Cs2C2O4 [P21/c], hydrogen in an interstitial position (H_i) by DD-RSH-CAM → charge-state transition level (+/-) referenced to the VBM 5.15 eV, charge-state transition level (+/-) under the CBM 3.77 eV
BaAgScSe3 [P21/m], silver-on-barium antisite (AgBa) by hybrid DFT (HSE06) → charge-state transition level (0/-) referenced to the VBM 0.03 eV, charge-state transition level (0/-) under the CBM 1.39 eV
Pb3GeO5 [P21], antimony substitutional on germanium (SbGe) by hybrid DFT (HSE06) → charge-state transition level (+/-) referenced to the VBM 2.21 eV, charge-state transition level (+/-) under the CBM 1.10 eV
Mg2C [Fm-3m], P on C's site by hybrid DFT (HSE06) → charge-state transition level (+/0) referenced to the VBM 1.38 eV, charge-state transition level (+/0) under the CBM 0.02 eV
ScVO2(SeO3)2 [P21/c], O vacancy, site 4e at 0.5 0.57 0.97 by DD-RSH-CAM → charge-state transition level (2+/+) referenced to the VBM 2.31 eV, charge-state transition level (2+/+) under the CBM 3.44 eV, charge-state transition level (+/0) referenced to the VBM 3.50 eV, charge-state transition level (+/0) under the CBM 2.25 eV, charge-state transition level (0/-) referenced to the VBM 3.75 eV, charge-state transition level (0/-) under the CBM 2.00 eV
MgTi2O2(PO4)2 [P21/c], lithium substitutional on magnesium (LiMg) by hybrid DFT (HSE06) (remark: further charges may be stable) → charge-state transition level (0/-) referenced to the VBM 1.08 eV, charge-state transition level (0/-) under the CBM 3.99 eV
monazite-type BiPO4 [P21/c], tin substitutional on bismuth (SnBi) by hybrid DFT (HSE06) → charge-state transition level (+/-) referenced to the VBM 2.46 eV, charge-state transition level (+/-) under the CBM 2.87 eV
Rb2Pt(CN)4 [Imma], interstitial H by r2SCAN with HSE06 band edges → charge-state transition level (+/0) referenced to the VBM 2.14 eV, charge-state transition level (+/0) under the CBM 1.35 eV, charge-state transition level (0/-) referenced to the VBM 2.97 eV, charge-state transition level (0/-) under the CBM 0.51 eV
β-Si3N4 [P63/m], boron–titanium defect pair (BSi–TiSi) by PBE0 → charge-state transition level (0/-) referenced to the VBM 1.16 eV, charge-state transition level (-/2-) referenced to the VBM 4.46 eV
Zn3InGaO6 [R3m], indium-on-zinc antisite (InZn), Wyckoff site 3a, x = 0, y = 0, z = 0.52 by r2SCAN with HSE06 band edges (remark: further charges may be stable) → charge-state transition level (+/0) referenced to the VBM 2.77 eV, charge-state transition level (+/0) under the CBM 0.03 eV
MgHf2O5 [Cmcm], oxygen-site vacancy (VO), 8f site at (0, 0.05, 0.11) by hybrid DFT (HSE06) (remark: further charges may be stable) → charge-state transition level (-/2-) referenced to the VBM 6.18 eV, charge-state transition level (-/2-) under the CBM 0.28 eV
hexagonal La2O3, vacancy–vacancy defect pair (VLa–VO) by hybrid DFT (HSE06) (remark: the host may rearrange around v_La–v_O(+1)) → charge-state transition level (+/-) referenced to the VBM 1.35 eV, charge-state transition level (+/-) under the CBM 3.96 eV